formula; space group; system; functional; remark; result; expt.
Zn2Ge3O8; P4_332, cubic; -; a learned potential, harmonic, on a structure that the potential relaxed and DFT didn't; -; "edge ratio ν_high/ν_low of the lowest-lying vibrational band gap predicted by an ML potential (1 for a gapless spectrum) 1.03; ZPE (MLIP) 78.8 meV per atom; vibrational entropy at 298 K from a machine-learning potential 205 J/(mol K)"; -
a-W7N3; -; -; r2SCAN; a learned potential made the glass; "vibrational entropy (300 K) 3.49 k_B per atom; zero point energy EZP 48.0 meV per atom"; -
LiP2VS6; P2/c, monoclinic; -; PBEsol+DMFT; not the ground state; electronic specific heat coefficient 72.15 mJ/(mol K²); -
Zr2WTiTe8; C2/m; -; PBEsol+DMFT; -; electronic specific heat coefficient 19.08 mJ/(mol K²); -
Mg2Pt2In; Immm, orthorhombic; -; r2SCAN; -; "E_hull 46 meV per atom; cohesive energy (E_coh) 4.17 eV/atom; density of states at the Fermi energy 0.28 per eV per atom; bare electronic specific heat coefficient γ 3.35 mJ/(mol K²); D_calc 9.97 g/cm³; formation energy per atom including spin-orbit coupling -0.707 eV/atom"; -
perovskite YRuO3; -; -; PBEsol+DMFT; -; electronic specific heat coefficient 55.60 mJ/(mol K²); -
BaAgAl6; P4/mmm, tetragonal; -; r2SCAN; -; "E_hull 9 meV per atom; cohesive energy (E_coh) 3.50 eV/atom; density of states at the Fermi energy 0.29 per eV per atom; bare electronic specific heat coefficient γ 5.36 mJ/(mol K²); D_calc 3.93 g/cm³"; -
ordered Hf2CSe0.5S0.5; P-6m2, hexagonal; -; r2SCAN; -; "E_hull 2 meV per atom; cohesive energy (E_coh) 7.17 eV/atom; density of states at the Fermi energy 0.14 per eV per atom; bare electronic specific heat coefficient γ 1.32 mJ/(mol K²); D_calc 11.48 g/cm³; formation energy per atom including spin-orbit coupling -1.393 eV/atom"; -
Ta2MnRu3; P4/mmm, tetragonal; -; r2SCAN; -; "E_hull 0.0 meV per atom; cohesive energy (E_coh) 6.77 eV/atom; density of states at the Fermi energy 0.31 per eV per atom; bare electronic specific heat coefficient γ 4.32 mJ/(mol K²); D_calc 13.05 g/cm³; formation energy per atom including spin-orbit coupling -0.435 eV/atom"; -
Zr3Ni6Si5; Pmmn, orthorhombic; -; r2SCAN; -; "E_hull 25 meV per atom; cohesive energy (E_coh) 5.70 eV/atom; density of states at the Fermi energy 0.47 per eV per atom; bare electronic specific heat coefficient γ 15.4 mJ/(mol K²); D_calc 6.76 g/cm³"; -
nickel sulphide (NiS); Pm-3m, cubic; -; a learned potential, quasi-harmonic to first order, at constant pressure, without any electrons' part, on a structure that the potential relaxed and DFT didn't; -; heat capacity at constant pressure at 300 K by a learned potential 44.2 J/(mol K); NiS (γ, R3m): heat capacity = 11.26 cal/(mol K) (298 K)
Hf5Os4Co; P4/mmm, tetragonal; -; PBEsol+DMFT; -; electronic specific heat coefficient 9.95 mJ/(mol K²); -
Tl2MoO4; C2; -; r2SCAN; -; "phonon entropy at 50 K 66.5 J/(mol K); phonon entropy at 100 K 126.7 J/(mol K); phonon entropy at 200 K 206.5 J/(mol K); phonon entropy at 298 K 260.4 J/(mol K); phonon entropy at 600 K 368.9 J/(mol K); phonon entropy at 1000 K 454.3 J/(mol K)"; -
Ba2MnGe2O7; P-42_1m, tetragonal; -; r2SCAN+U; -; "phonon entropy at 50 K 31 J/(mol K); phonon entropy at 100 K 96 J/(mol K); phonon entropy at 200 K 208 J/(mol K); phonon entropy at 298 K 294 J/(mol K); phonon entropy at 600 K 475 J/(mol K); phonon entropy at 1000 K 622 J/(mol K)"; -
olivine-type Ca2SiSe4; -; -; r2SCAN, harmonic; -; "r2SCAN ratio of the top to the bottom of the first phonon gap (1 if gapless) 1.53; DFT-r2SCAN zero point energy 32.9 meV per atom; S_vib(298 K, r2SCAN) 244.3 J/(mol K)"; -
Hf4IrGa3; Pmm2; -; r2SCAN; -; "E_hull 32 meV per atom; cohesive energy (E_coh) 5.82 eV/atom; density of states at the Fermi energy 0.47 per eV per atom; bare electronic specific heat coefficient γ 8.96 mJ/(mol K²); D_calc 12.52 g/cm³; formation energy per atom including spin-orbit coupling -0.688 eV/atom"; -
Al6PAs4Sb; Pmm2; -; PBEsol; -; "lowest q = 0 optical phonon frequency ν_opt (minus sign if imaginary) 53.21 cm-1; directionally averaged linear coefficient of thermal expansion (CTE) at 300 K 2.933 ppm/K; average Grüneisen parameter at 300 K 0.400; CP(T = 300 K) 264.1 J/(mol K); absolute entropy at 298.15 K 342.0 J/(mol K)"; -
BaSm2NiO5; Immm; -; r2SCAN+U; -; "phonon entropy at 50 K 21.6 J/(mol K); phonon entropy at 100 K 69.3 J/(mol K); phonon entropy at 200 K 160.2 J/(mol K); phonon entropy at 298 K 230.4 J/(mol K); phonon entropy at 600 K 373.5 J/(mol K); phonon entropy at 1000 K 485.1 J/(mol K)"; -
Ni19Si12; C2; -; r2SCAN; -; "E_hull 35 meV per atom; cohesive energy (E_coh) 5.14 eV/atom; density of states at the Fermi energy 0.50 per eV per atom; bare electronic specific heat coefficient γ 36.9 mJ/(mol K²); D_calc 6.83 g/cm³"; -
ScRh3Si2; Imma; -; r2SCAN; -; "E_hull 35 meV per atom; cohesive energy (E_coh) 5.97 eV/atom; density of states at the Fermi energy 0.19 per eV per atom; bare electronic specific heat coefficient γ 2.70 mJ/(mol K²); D_calc 7.47 g/cm³"; -
tricalcium diphosphide (Ca3P2); C2/m, monoclinic; -; r2SCAN+rVV10; -; "phonon entropy at 50 K 11.5 J/(mol K); phonon entropy at 100 K 44.5 J/(mol K); phonon entropy at 200 K 106.0 J/(mol K); phonon entropy at 298 K 150.5 J/(mol K); phonon entropy at 600 K 234.0 J/(mol K); phonon entropy at 1000 K 297.0 J/(mol K)"; Ca3P2 (phase not stated): standard entropy = 123.9 J/(mol K) (298 K)
Sc2Ta2Fe3Ge; Pn-3m, cubic; element: Ge; a learned potential, harmonic, at constant volume, on a structure that the potential relaxed and DFT didn't; -; harmonic vibrational heat capacity at T = 298 K using a machine-learning force field (MLFF) 186.4 J/(mol K); -
YAu2Zn4; Cmmm; -; r2SCAN; -; "E_hull 48 meV per atom; cohesive energy (E_coh) 2.83 eV/atom; density of states at the Fermi energy 0.36 per eV per atom; bare electronic specific heat coefficient γ 5.95 mJ/(mol K²); D_calc 9.93 g/cm³; formation energy per atom including spin-orbit coupling -0.440 eV/atom"; -
Cr3Si-type trimolybdenum silicide (Mo3Si); -; -; r2SCAN; -; "E_hull 0.0 meV per atom; cohesive energy (E_coh) 5.72 eV/atom; density of states at the Fermi energy 0.44 per eV per atom; bare electronic specific heat coefficient γ 4.12 mJ/(mol K²); D_calc 9.00 g/cm³"; density = 8.97 g/cm³ (A15, X-ray)
stannite Cu2CdGeTe4; -; -; r2SCAN+rVV10, quasi-harmonic to first order, at constant pressure, with the electrons' part, if any; -; heat capacity at constant pressure at 300 K (r2SCAN) 194.4 J/(mol K); -
PrGa2Al2; I4/mmm, tetragonal; -; r2SCAN; -; "E_hull 1 meV per atom; density of states at the Fermi energy 0.41 per eV per atom; bare electronic specific heat coefficient γ 4.80 mJ/(mol K²); D_calc 5.60 g/cm³"; -
IrCu; Pm-3m; -; PBEsol+DMFT; -; electronic specific heat coefficient 12.082 mJ/(mol K²); -
NiPdSi2; Pmc2_1, orthorhombic; -; PBEsol+DMFT at 600 K with a fixed double counting; -; "magnetic-ion contribution to the states at the poorer edge of the DMFT gap (0 if there is no gap or a wide band sets it) 0.00 %; electronic heat capacity coefficient by DMFT 2.32 mJ/(mol K²)"; -
YRhAg2; P4/mmm; -; r2SCAN; -; "E_hull 51 meV per atom; cohesive energy (E_coh) 4.21 eV/atom; density of states at the Fermi energy 0.25 per eV per atom; bare electronic specific heat coefficient γ 2.36 mJ/(mol K²); D_calc 9.27 g/cm³"; -
Pd2ZnAl4; P4/mmm; -; r2SCAN; -; "E_hull 60 meV per atom; cohesive energy (E_coh) 3.95 eV/atom; density of states at the Fermi energy 0.24 per eV per atom; bare electronic specific heat coefficient γ 3.92 mJ/(mol K²); D_calc 5.90 g/cm³"; -
Pd7Pb; Fm-3m; -; PBEsol+DMFT; -; electronic specific heat coefficient 18.616 mJ/(mol K²); -
BaRh2Sn2; I4/mmm, tetragonal; -; r2SCAN; -; "E_hull 0.0 meV per atom; cohesive energy (E_coh) 4.55 eV/atom; density of states at the Fermi energy 0.34 per eV per atom; bare electronic specific heat coefficient γ 3.95 mJ/(mol K²); D_calc 7.94 g/cm³; formation energy per atom including spin-orbit coupling -0.663 eV/atom"; -